Task: estimate the r²SCAN result for Va_La^{0} in hexagonal lanthanum oxide (under lanthanum-rich conditions).
Answer: unrelaxed formation energy E_f 14.67 eV and total moment difference (final − initial) 1 μ_B

Task: estimate the HSE06 + spin-orbit coupling result for the gallium arsenide/Si0.125Ge0.875 heterojunction, (110) orientation, at the in-plane lattice constant of GaAs.
Answer: barrier height for holes going from GaAs to Si0.125Ge0.875 -0.502 eV, calculated band gap Eg of GaAs 1.304 eV and calculated band gap Eg of Si0.125Ge0.875 0.764 eV

Task: estimate the r2SCAN with HSE06 band edges result for Va_Y in Y3ONS2 (space group C2/m, no. 12) (4i site at (0.2, 0, 0.67)).
Answer: trap level Et − Ev (-3/-2) 1.85 eV and trap depth Ec − Et (-3/-2) 1.39 eV

Task: estimate the r2SCAN+rVV10 result for BaAs2S4 (space group P21/c, no. 14).
Answer: n-type DOS effective mass 1.9 m_0, conduction band effective density of states Nc at 300 K 6.7e+19 per cm³, energy separation to the next conduction band 0.00 eV, hole effective mass mh* 1.3 m_0, hole DOS mass mdh 1.3 m_0 and effective valence band density of states (300 K) 3.7e+19 per cm³